MgZnTe2 (#115), ε_biax = -1.5% in the (001) plane / GGA-PBEsol / volume per atom 30.1 Å³/atom
tetragonal DyNbO4, Nb_Dy / r2SCAN with HSE06 band edges (remark: further charges may be stable) / E_ZPL (hole capture, initial charge +1) 3.45 eV / lattice relaxation energy for hole capture by the +1 charge state 0.82 eV / mean phonon energy ħω for hole capture at q = +1 78 meV / lower-bound estimate of the Huang–Rhys parameter S for hole trapping in charge state +1 10.6 / classical activation barrier to radiationless hole capture at a centre of charge +1 2.10 eV / emission maximum assuming radiative hole capture by a center of charge +1 2.63 eV
LaMoO4F (#12) / r²SCAN / average on-site force constant of La 193 N/m / average on-site force constant of Mo 990 N/m / average on-site force constant of O 250 N/m / average on-site force constant of F 77 N/m
Zr4Pt4SnGeSi2 (#6), uniaxially strained by -2.4% along [001] / evGW@r2SCAN / theoretical lowest direct band-gap energy E_dir 1.435 eV
La2NiPt3P4 (#115) / r²SCAN / EFG tensor eigenvalue V_zz for La 1.81 ×10²¹ V/m² / EFG asymmetry parameter η at the La site 0.84 / abs(C_Q) for La 9.03 MHz / position of the highest-frequency peak in the lanthanum NQR spectrum 1.79 MHz / EFG tensor eigenvalue V_zz for Ni 0.51 ×10²¹ V/m² / EFG asymmetry parameter η at the Ni site 0.00
inverse perovskite Ca3SnO, Br_O, on 1 of 8 sublattice sites / HSE (remark: doubtful: it includes the strain energy of another functional's geometry) / substitutional energy 5.25 eV
film of crystalline Pt on a-Al2O3, interfacial oxygen 7 nm⁻² / r2SCAN with HSE06 band edges (remark: a learned potential made the glass; doubtful) / Φ_Bp 1.731 eV
BaSiP2O8 (#12), ε_biax = -1.6% in the (001) plane / HSE / d_max from Ba to its first coordination shell 2.940 angstrom / perpendicular strain ε_⊥ along the (001) normal 0.783 %